Simulation summary

hexagonal Mg2Ni [P6222] | DFT-PBEsol | unit-cell volume: 299.2 Å³ | number of formula units Z: 6 | volume per atom: 16.62 Å³